Ce2PdGe (P2_1/m, #11) by r2SCAN meta-GGA -> DOS within ~0.2 eV of EF 1.304 states/eV per atom, spin polarization near EF 64.07 %, maximum site-projected spin moment 0.942 μB
RuPtPdCu (F-43m), on the lattice of FePtPdCu by r2SCAN+rVV10 -> DOS within ~0.2 eV of EF 0.751 states/eV per atom, mean Fermi speed 2.738 10⁵ m/s, spin polarization near EF -27.53 %, maximum site-projected spin moment 1.994 μB
FeNi5 (P-62m, #189) by MS-B86bl -> DOS within ~0.2 eV of EF 0.898 states/eV per atom, spin polarization near EF -65.74 %, maximum site-projected spin moment 2.959 μB
CrAl4 (I4/m, #87), (100) face, 9.7 Å slab by HSE06 hybrid DFT -> DOS within ~0.2 eV of EF 0.251 states/eV per atom, spin polarization near EF -45.98 %, maximum site-projected spin moment 3.467 μB
MnFe2Ni3 (P4/nmm, #129), (100) face, 3.5 Å slab by r2SCAN meta-GGA -> DOS within ~0.2 eV of EF 0.585 states/eV per atom, maximum site-projected spin moment 4.195 μB
WNb (P4_2/mmc, #131) by SCAN+rVV10 -> DOS within ~0.2 eV of EF 0.882 states/eV per atom
TaGa (Cmcm, #63) by WC -> DOS within ~0.2 eV of EF 0.224 states/eV per atom, mean Fermi speed 5.148 10⁵ m/s
A15 Ta3Au (Pm-3n, #223), ε_biax = -1% in the (111) plane by OFR2 -> DOS within ~0.2 eV of EF 1.430 states/eV per atom
Ag9Cu (P4/m, #83), (110) face, 9.0 Å slab by BEEF-vdW -> DOS within ~0.2 eV of EF 0.299 states/eV per atom
TiV2Cr (Fm-3m, #225) by MS0 -> DOS within ~0.2 eV of EF 1.661 states/eV per atom, mean Fermi speed 3.393 10⁵ m/s
LaEr2Ga (P4/mmm, #123) by DFT (PBEsol) (remark: doubtful) -> DOS within ~0.2 eV of EF 3.438 states/eV per atom
Fe2Co (I4/mmm), at 8 GPa by DFT (PBEsol) -> DOS within ~0.2 eV of EF 0.606 states/eV per atom, mean Fermi speed 4.210 10⁵ m/s, spin polarization near EF -34.42 %, maximum site-projected spin moment 2.577 μB